Calculated properties

According to r²SCAN, Mn3NbPt12 (space group P4/mmm, #123) has a mean Bader basin volume (Nb) of 11.3 Å³, a mean Bader basin volume (Mn) of 9.7 Å³ and a mean Bader basin volume (Pt) of 16.8 Å³.

According to r²SCAN, AgAu3Y2 (space group P-3m1, #164) has a resistivity times mean free path along worst axis of 20.1 ×10⁻¹⁶ Ω m².

According to vdW-DF3-opt2, L12 Fe3Pt (space group Pm-3m) has a spin moment of Fe of 2.69 μB and a spin moment of Pt of 0.39 μB. As measured, it has an ordered moment of 2.7 μB (ordered fcc, for Fe) and an ordered moment of 0.5 μB (ordered fcc, for Pt).

According to r²SCAN, YSc2Ni9 (space group R-3m) has a log moment slope with log volume of 2.24 and a hydrostatic bulk modulus of 161 GPa.

At the r²SCAN level, B6Ir12Sr (space group R-3m, #166) shows a mean interband ε2 from 800 to 2500 nm of 37.

At the HSE level, Cd2Cl5Na (space group Cmcm, #63) shows a calculated band gap of 4.11 eV.

At the r²SCAN level, MnO6PuSr (space group P-31c, #163) shows an effective density of valence states at 300 K of 1.3e+21 per cm³, a distance to the next valence band of its spin of 0.00 eV and a distance to the valence top of the other spin of 0.92 eV.

At the r²SCAN level, Ge6MoZr2 (space group C222, #21) shows a resistivity times mean free path along worst axis of 25.1 ×10⁻¹⁶ Ω m².

According to r²SCAN, B2C2Lu (space group P4/mbm, #127) has a plasma energy (a) of 5.3 eV and a plasma energy (c) of 5.3 eV.

At the r²SCAN level, H6NaRuSc (space group F-43m, #216) (lattice parameters set to NaYRuH6 values) shows a mean distance to the nearest neighbour of 1.870 Å and a mean distance from the Sc site to its 12 nearest neighbours of 2.473 Å.

At the r2SCAN+rVV10 level, PdSe2Br2 (space group C2/m) shows a nearest neighbours (Se–Se) of 2.36 Å and a nearest neighbours (Pd–Br) of 2.47 Å.

At the strained cells' stresses (r2SCAN) level, Bi2CaO6 (space group P-31m, #162) shows a longitudinal modulus, as AMSET was given it of 149 GPa.

At the HSE level, I-42d CuGaTe2 (110)/I-42d AgInSe2 (110) (remark: not checked against measurements) shows a valence offset (film less substrate) of 0.83 eV and a conduction offset (film less substrate) of 1.15 eV.

According to r²SCAN, Ga3Sc4Zn (space group R-3m, #166) has a shear modulus of 44.7 GPa, a Young's modulus of 114 GPa, a Poisson ratio of 0.28, a density of 5.09 g/cm³, a hydrostatic bulk modulus of 84.4 GPa and a universal anisotropy index of 3.5.

At the r²SCAN level, Ba2O6OsSc (space group Fm-3m, #225) shows a formation energy of -2.79 eV/atom.

At the r²SCAN level, NaB3SeO7 (space group P21/c) shows a volume of 12.7 Å³/atom.

At the OFR2 level, HfTi3Ga4Sb4 (space group I4mm) shows a density of states within about 0.4 eV of the Fermi level of 0.770 states/eV per atom and an energy of mixing from TiGaSb and HfGaSb in the P4/nmm structure of 7.342 meV/atom.

According to r2SCAN+rVV10, I-42d CdSnP2 (110) covered by P3_221 SiO2 (01-11) has a shortest distance across of 1.65 Å.

At the GGA-PBEsol level, HgSe3Te3Zn5 (space group P3m1, #156) shows a calculated smallest direct gap of 0.246 eV.

At the LDA level, BaCuZn2 (space group Cmcm, #63) shows a density of states within about 0.2 eV of the Fermi level of 0.498 states/eV per atom.

At the HSE level, CoNiZr4 (space group I422, #97) shows a volume of 18.2 Å³/atom.

According to HSE, the carbon–nitrogen complex (C_{O}–N_{O}) in corundum (aluminum(III) oxide) has a net spin moment (charge +2) of 1 μB, a net spin moment (charge 0) of 1 μB, a net spin moment (charge -1) of 0 μB, a net spin moment (charge -2) of 1 μB and a net spin moment (charge -3) of 0 μB.

According to r²SCAN, Ca3Na2PaS6 (space group C2/m, #12) has an other spins edge below the valence band top of 2.17 eV and an other spins edge above the conduction band bottom of 0.15 eV.

According to r2SCAN+rVV10, CuMnTe2 (space group P-4m2) has an electrons per atom (filled shells, Te 5p) of 4.8 and a band centre from the Fermi level (filled shells, Te 5p) of -2.71 eV.